Simulation summary

Rh4IrPt3 (C2/m)
functional: r²SCAN
remark: metallic, and in good metals electrons carry most of the heat
bulk/shear modulus ratio: 2.08
longitudinal sound velocity vL: 5.27 km s⁻¹
vt: 2.85 km s⁻¹
Debye velocity: 3.18 km s⁻¹
Debye temperature: 390 K
κph,min: 1.0 W m-1 K-1

Hf6MoPt (I4/mmm)
functional: r²SCAN
remark: metallic, and in good metals electrons carry most of the heat
bulk/shear modulus ratio: 2.28
longitudinal sound velocity vL: 3.81 km s⁻¹
vt: 2.01 km s⁻¹
Debye velocity: 2.24 km s⁻¹
Debye temperature: 246 K
κph,min: 0.59 W m-1 K-1

LaYO2(O2) (Cm)
functional: r²SCAN
bulk/shear modulus ratio: 2.46
longitudinal sound velocity vL: 6.17 km s⁻¹
vt: 3.17 km s⁻¹
Debye velocity: 3.55 km s⁻¹
Debye temperature: 437 K
κph,min: 1.2 W m-1 K-1

Y6Ir5 (Immm)
functional: r²SCAN
remark: metallic, and in good metals electrons carry most of the heat
bulk/shear modulus ratio: 2.46
longitudinal sound velocity vL: 4.15 km s⁻¹
vt: 2.13 km s⁻¹
Debye velocity: 2.38 km s⁻¹
Debye temperature: 255 K
κph,min: 0.60 W m-1 K-1

BaAg4Zn2 (I4/mmm)
functional: r²SCAN
remark: metallic, and in good metals electrons carry most of the heat
bulk/shear modulus ratio: 3.56
longitudinal sound velocity vL: 3.30 km s⁻¹
vt: 1.49 km s⁻¹
Debye velocity: 1.68 km s⁻¹
Debye temperature: 184 K
κph,min: 0.47 W m-1 K-1

Sr5Ca5Sb6 (Amm2)
functional: r2SCAN+rVV10
bulk/shear modulus ratio: 1.42
longitudinal sound velocity vL: 4.12 km s⁻¹
vt: 2.48 km s⁻¹
Debye velocity: 2.74 km s⁻¹
Debye temperature: 254 K
κph,min: 0.49 W m-1 K-1

Sr3CaP3 (P2_13)
functional: r2SCAN+rVV10
remark: metallic, and in good metals electrons carry most of the heat
bulk/shear modulus ratio: 1.96
longitudinal sound velocity vL: 4.69 km s⁻¹
vt: 2.59 km s⁻¹
Debye velocity: 2.88 km s⁻¹
Debye temperature: 287 K
κph,min: 0.61 W m-1 K-1

Yb3Ir3Ga8 (Immm)
functional: r²SCAN
remark: metallic, and in good metals electrons carry most of the heat
bulk/shear modulus ratio: 1.83
longitudinal sound velocity vL: 3.91 km s⁻¹
vt: 2.20 km s⁻¹
Debye velocity: 2.45 km s⁻¹
Debye temperature: 279 K
κph,min: 0.68 W m-1 K-1

Bi3Te2Se2 (C2/m)
functional: r2SCAN+rVV10
remark: metallic, and in good metals electrons carry most of the heat
bulk/shear modulus ratio: 3.49
longitudinal sound velocity vL: 2.49 km s⁻¹
vt: 1.13 km s⁻¹
Debye velocity: 1.28 km s⁻¹
Debye temperature: 119 K
κph,min: 0.26 W m-1 K-1

SrPtRuO6 (P312)
functional: r²SCAN
remark: metallic, and in good metals electrons carry most of the heat
bulk/shear modulus ratio: 2.82
longitudinal sound velocity vL: 4.86 km s⁻¹
vt: 2.38 km s⁻¹
Debye velocity: 2.68 km s⁻¹
Debye temperature: 331 K
κph,min: 0.93 W m-1 K-1

Ba2CuIrO6 (I4/m)
functional: r²SCAN
bulk/shear modulus ratio: 2.28
longitudinal sound velocity vL: 4.99 km s⁻¹
vt: 2.62 km s⁻¹
Debye velocity: 2.93 km s⁻¹
Debye temperature: 368 K
κph,min: 1.0 W m-1 K-1

Sc2InSi2 (P4/mbm)
functional: r²SCAN
remark: metallic, and in good metals electrons carry most of the heat
bulk/shear modulus ratio: 1.56
longitudinal sound velocity vL: 6.12 km s⁻¹
vt: 3.60 km s⁻¹
Debye velocity: 3.99 km s⁻¹
Debye temperature: 448 K
κph,min: 1.1 W m-1 K-1

Zn2InGaO5 (P6_3/mmc)
functional: r²SCAN
bulk/shear modulus ratio: 3.04
longitudinal sound velocity vL: 6.32 km s⁻¹
vt: 3.02 km s⁻¹
Debye velocity: 3.40 km s⁻¹
Debye temperature: 445 K
κph,min: 1.3 W m-1 K-1